Cs3Li2NpBr9 [P-3m1] was studied in r2SCAN+U, where its absolute value of the spin moment μ_S at the Np site (SOC included) equals 2.83 μB. Within r2SCAN+U+rVV10, Fr6Co2O5 [Cm] is found to have an absolute value of the spin moment μ_S at the Co site (SOC included) of 2.34 μB.